formula	space group	case	theory	peak directionally averaged thermoelectric power factor for electrons, predicted by a model fit to full matrix elements [μW/(cm K²)]
CsSrBr3	Pnma	carriers: electrons	a model fitted to full electron-phonon transport (PBEsol, on bands fitted to HSE06's)	1.4